{"compound": "Ba2ScInS5", "space_group": "Cmc21", "method": "HSE06 hybrid DFT", "calculated minimum direct energy gap [eV]": 2.92, "calculated Eg^SOC [eV]": 2.80}
{"compound": "CoRu5Sn6", "space_group": "C2/m", "system": "+2.4% biaxial strain in the (001) plane", "method": "TM", "remark": "doubtful", "net spin moment [μB/atom]": 0.0}